DFT results

crystal, space group, theory, result
Cu3GeN, "Pm-3m, no. 221", DFT-HSE06, unit cell volume (Z = 1) 63.05 Å³
Si2CAs4, "Aea2, no. 41", DFT-PBEsol, unit cell volume (28 atoms) 643.6 Å³
Ti4N, Cmmm, r2SCAN+rVV10, unit cell volume 144.8 Å³; number of formula units Z 2
HgZn2Sn, "F-43m, no. 216", DFT-PBEsol, unit cell volume (Z = 4) 323.3 Å³
NbV2O6, P42/mnm, DFT-r2SCAN, unit cell volume (18 atoms) 189.4 Å³
Sb2AlP3, "P-6m2, no. 187", MACE-MPA-0 (machine-learned potential), unit cell volume (6 atoms) 153.3 Å³
Al2In2PAs3, "C2/m, no. 12", r2SCAN+SOC, unit cell volume 320.2 Å³; number of formula units Z 2
hydrogen fluoride, "Cmcm, no. 63", r2SCAN+rVV10, unit cell volume 66.40 Å³; number of formula units Z 4; volume per atom 8.300 Å³
Ag2SnSe2Te, Cmc21, PBEsol+D3(BJ), unit cell volume 666.8 Å³; number of formula units Z 4
Zn2Hf2BiSb, "Imma, no. 74", PET-OMAD-S (machine-learned potential), unit cell volume (Z = 4) 508.1 Å³
TaRu5, "P-62m, no. 189", LAK, unit cell volume (Z = 1) 88.93 Å³
AgCuHgI4, "P222, no. 16", GFN1-xTB (tight binding), unit cell volume (7 atoms) 254.1 Å³
wurtzite magnesium sulfide, -, DFT-PBEsol, unit cell volume 90.13 Å³; number of formula units Z 2
RbCuFe2Br8, C2/m, r2SCAN+U+rVV10, unit cell volume (24 atoms) 746.9 Å³
Zn2WO4, C2/c, DFT-r2SCAN, unit cell volume (28 atoms) 374.1 Å³
Y2Sc2AlGaN6, "C2, no. 5", PET-OMat-S+D3(BJ) (machine-learned potential), unit cell volume 279.7 Å³; number of formula units Z 2